Simulation summary

cubic Nb<sub>6</sub>VAl intermetallic (Pm-3, #200) | r2SCAN+D3(BJ)+SOC | cell volume V 135.8 Å³ | number of formula units Z 1 | volume per atom 16.98 Å³
ScAlBC (P-3m1) | DFT-r2SCAN | cell volume V (Z = 2) 88.64 Å³ | volume per atom 11.08 Å³